Simulation summary

Within HSE06, rhombohedral BaLa2SnO6 (space group R3) is found to have a lowest ω_opt(Γ) (< 0 if imaginary) of 78.98 1/cm. The V_Ga defect in luzonite-type InGa3As4 was studied in r²SCAN+rVV10 with HSE06 band edges, where its ZPL energy for electron capture by the -1 charge state equals 0.52 eV, its reorganisation energy λ for electron capture by a centre of charge -1 equals 0.16 eV, its avg. phonon energy (e⁻ capture at q = -1) equals 19 meV, its lower limit on the Huang–Rhys factor for electron capture by a center of charge -1 equals 8.3, its classical electron capture barrier for charge state -1 equals 0.20 eV and its luminescence band maximum for radiative capture of an electron by the defect with charge -1 equals 0.36 eV. Within r²SCAN+rVV10, SnSe2 (space group Ibam) (remark: elastically unstable) is found to have a ρ of 4.70 g/cm³. In the lab, SnSe2 (trigonal, P-3m1) shows a density of 6.01 g/cm³. Pnma Cr3C(001) on I41/amd CaCrO4(110) was studied in r²SCAN+rVV10 (remark: this method failed a lab check: work of separation), where its work of separation per unit area equals 2.68 J/m^2. monoclinic MnRhTiSe4 (space group Cm) (temp. 300 K) was studied in r²SCAN (remark: metallic, and in good metals electrons carry most of the heat; the lattice part leaves out scattering by electrons, so may be too high), where its lattice thermal conductivity along the a axis equals 1.2 W/m-K, its phonon thermal conductivity along b equals 2.0 W/m-K and its c-axis phonon thermal conductivity kph equals 1.3 W/m-K. Within r²SCAN, monoclinic gallium metaphosphate (space group Cc) is found to have a highest linear electro-optical (Pockels) coefficient of 0.64 pm/V, a max. electro-optic FOM (n³r) of 2.70 pm/V and a maximum electro-optic figure of merit n³r/ε (ε along the field) of 0.47 pm/V. trigonal FeZrSbO6 (space group P312) was studied in r²SCAN+U, where its calculated smallest direct gap equals 2.58 eV and its calculated band gap including spin-orbit coupling equals 2.55 eV. CaTiO(PO4) (space group C2/c) was studied in r²SCAN+U, where its Weiss temperature equals -1.4 K. Within r²SCAN, VPSe (space group Immm) is found to have a net magnetic moment μ of 0.22 Bohr magnetons per atom. rhombohedral Mg5Bi (space group R32) was studied in r²SCAN, where its electronic density of states N(EF) with SO coupling equals 0.52 per eV per atom. Within r²SCAN, defect chalcopyrite cobalt thiogallate is found to have a Néel temperature of 14 K, a TMF of 31 K, a Weiss temperature of -39 K, a magnon bandwidth of 6.1 meV and a maximum spin-wave velocity of 4.8 km/s. monoclinic pentavanadium octasulfide (space group C2/m) was studied in r²SCAN, where its formation energy relative to the convex hull equals 0.0 meV per atom, its energy of cohesion equals 4.81 eV per atom and its ρ equals 3.76 g/cm³. Experiment gives it a density of 3.9 g/cm³ (single crystal, F2/m setting, measured density). Within r²SCAN+rVV10, MgSb2S4 (space group C2/m) is found to have a me* of 0.37 m_e. Within HSE06 + spin-orbit coupling, the ZnxCd1−xSe (x = 0.375)/Hg0.125Zn0.5625Cd0.3125Se heterojunction, coherently strained to (001)-oriented InP is found to have a conduction band offset Ec(Hg0.125Zn0.5625Cd0.3125Se) − Ec(Zn0.375Cd0.625Se) of -0.0457 eV, a valence band offset Ev(Zn0.375Cd0.625Se) − Ev(Hg0.125Zn0.5625Cd0.3125Se) of -0.0665 eV, a calculated band gap of Zn0.375Cd0.625Se of 1.62 eV and a calculated band gap of Hg0.125Zn0.5625Cd0.3125Se of 1.51 eV. Within PBEsol+DMFT, the (0 1 0) face of orthorhombic IrCoNiAl3 (space group Amm2) (6.2 Å thick film) is found to have a long-time d-shell moment in the paramagnet (maximum over sites) of 0.454 μB, a largest equal-time local magnetic moment of any d shell of 1.454 μB and a quasiparticle mass renormalisation of 1.407. The dilute C_Si defect in cubic CoNi3Si8 (space group Pm-3m) was studied in r²SCAN, where its solution energy at the solubility limit equals 4.49 eV and its volume change equals -4.6 Å³ per solute atom. Within r²SCAN+rVV10, tetragonal Tl2MnGeTe4 (space group I-42m) (temp. 300 K) is found to have a cubic anharmonic force as a percentage of the harmonic force at classical thermal displacements of 22, a percent of heat-carrying phonon scattering due to four-phonon processes of 29 and a percentage contribution of tunneling to thermal conductivity of 21. Within r²SCAN+U, cubic PrCu3Ru4O12 (space group Im-3) is found to have a color coordinate L* of 55, an a* (CIELAB colour) of -4, a CIELAB b* of -8 and a chroma in the CIE L*a*b* colour space of 9. Within r²SCAN+rVV10, CsRbSnF4 (space group I4mm) is found to have a distance between the nearest tin and fluorine atoms of 2.10 Å, a distance between the nearest rubidium and fluorine atoms of 2.62 Å and a distance between the nearest cesium and fluorine atoms of 3.07 Å. Within r²SCAN, orthorhombic Hf4IrCu (space group Cmmm) is found to have an avg. Bader vol. (Hf) of 16.7 Å3, an avg. Bader vol. (Ir) of 25.7 Å3 and an avg. Bader vol. (Cu) of 16.9 Å3. Within GGA-PBEsol, orthorhombic RbCuZrS3 (space group Cmcm) is found to have an average volume per atom of 21.9 Å³ per atom. monoclinic HfTiSnS6 (space group Cm) was studied in PET-OMat-S+D3(BJ) (machine-learned potential), where its average volume per atom equals 20.9 Å³ per atom. Within r²SCAN shifted to the HSE06 gap, HfPtSi (space group F-43m) is found to have a static index of refraction (electronic only) of 3.65, a clamped-ion dielectric permittivity ε(∞) of 13.3, a n at 589 nm of 4.21, an E_onset (direct absorption, α = 1/μm) of 2.81 eV, a calculated absorption threshold measured from the band-gap energy of 1.12 eV and an E_onset (direct absorption, α = 10/μm) of 2.90 eV. Within r²SCAN+rVV10 shifted to the HSE06 gap, FrK2Cu3P2 (space group R-3m) is found to have a calculated absorption threshold measured from the band-gap energy of 0.05 eV, an E_onset (direct absorption, α = 10/μm) of 2.44 eV, a linear absorption coefficient (direct transitions, 589 nm) of 3.0 per μm and an ideal solar conversion efficiency of a 0.5 micron thick PV cell without phonon-assisted absorption of 22.6 %. Within r²SCAN+U, monoclinic Sr6Co3FeO12 (space group C2) is found to have an electron effective mass me* at 6° to [10−1] of 15 m_e and an electron effective mass me* at 15° to [101] of 18 m_e. Within r²SCAN with HSE06 band edges, the Co_Ga defect in cubic In3GaO6 (space group Ia-3) is found to have a ZPL energy for electron capture by the +1 charge state of 1.51 eV, a reorganisation energy λ for electron capture by a centre of charge +1 of 0.56 eV, an avg. phonon energy (e⁻ capture at q = +1) of 64 meV and a lower limit on the Huang–Rhys factor for electron capture by a center of charge +1 of 8.6. The neutral V_S defect in tetragonal AgMg2AlS4 (space group I-42m) (under sulfur-rich conditions) was studied in r²SCAN, where its formation energy equals 3.67 eV. tetragonal BaPuF5 (space group P4/mmm) was studied in HSE06, where its calculated smallest direct gap equals 3.67 eV. Within r²SCAN, orthorhombic Ti3Cu4Ga4 (space group Immm) is found to have an average Bader charge of Ti of 1.25 e, an average Bader charge of Cu of -0.44 e and an average Bader charge of Ga of -0.50 e. Co3Si (space group Pm-3m) (+1.5% biaxial strain in the (111) plane, other dimensions held) was studied in r²SCAN (remark: doubtful: the run may have ended in a false, metastable or unconverged electronic or spin state), where its net magnetic moment μ equals 1.02 Bohr magnetons per atom. Within r²SCAN, tetragonal Ti3Sb (space group I4/mcm) is found to have a logarithmic volume derivative of the magnetic moment of 5.22 and a bulk modulus of elasticity of 113 GPa. Ti_i diffusion in aluminum arsenide (+1 charge state, unpaired electrons: 3) was studied in RPA+ on r²SCAN's orbitals, where its migration energy for three-dimensional diffusion equals 1.93 eV.